Simulation summary

Compound & Space group & System & Functional & Remark & Result & expt. \\
\hline
CdGaNO & Pca2_1 & substitutional C on the N site & r2SCAN with HSE06 band edges & further charges may be stable & acceptor level (0/-) above E_v 1.26 eV; acceptor level (0/-) below E_c 0.40 eV & - \\
FeO7SbSr3 & I4mm & - & r2SCAN+U & - & modulus of elasticity in shear 69.5 GPa; modulus of elasticity 175 GPa; Poisson's ratio σ 0.26; density ρ 5.58 g/cm3; bulk modulus (K) 116 GPa; A_U 0.34 & - \\
Ag2Fe2Cl7 & P21 & - & r2SCAN+U+rVV10 & - & E_hull 63 meV atom⁻¹; density ρ 3.63 g/cm3 & - \\
Cl8KNpZn2 & R-3 & - & r2SCAN+U & - & magnitude of the Np spin magnetic moment with spin-orbit coupling 3.59 μB; net spin moment μ_S from a spin-orbit calculation 3.88 μB per formula unit & - \\
Fe4PtRh & Cmmm & - & DFT (r2SCAN) & - & DOS at E_F with SOC 0.68 per eV per atom; atomisation energy per atom including spin-orbit effects 5.01 eV per atom & - \\
C2H10ClFeN6O3S2 & P-1 & - & r2SCAN+rVV10 & - & ΔH_f -0.41 eV per atom & - \\
Ba3Ca2SrTe6 & C2/m & n-type carriers & HSE06 with spin–orbit coupling & - & highest power factor normalised by the relaxation time at 300 K 10 ×10¹⁰ W/(m K² s); highest power factor normalised by the relaxation time at 600 K 27 ×10¹⁰ W/(m K² s); highest power factor normalised by the relaxation time at 900 K 46 ×10¹⁰ W/(m K² s) & - \\
Na2SeO3 & P-3 & - & r2SCAN+rVV10 & - & ΔH_f -1.60 eV per atom & Na2SeO3 (P21/c): formation enthalpy -958.6 kJ/mol (298 K) \\
AsCo4Ni4P3 & I4mm & - & DFT (r2SCAN) & - & frequency of the lowest Γ-point optical mode (negative values denote imaginary frequencies) 36.09 1/cm & - \\
Cr3Si-type AlMo3 & - & - & DFT (r2SCAN) & - & electronic density of states near the Fermi level (within about 0.4 eV) 0.418 states/eV per atom & - \\
HfNb5 & Cmmm & - & DFT (r2SCAN) & - & R(450 nm) 51 %; R(550 nm) 51 %; R(633 nm) 60 %; R(650 nm) 63 % & - \\
As2Pd2Sr & I4/mmm & - & DFT (r2SCAN) & - & volume per atom 19.9 Å³ per atom & - \\